First-principles data

NbV5Ni2 [P-4m2] | HSE06 | volume of the unit cell: 103.6 Å³ | number of formula units Z: 1 | volume per atom: 12.94 Å³
RuNiPtGa [F-43m] | SOGGA | volume of the unit cell (16 atoms): 212.0 Å³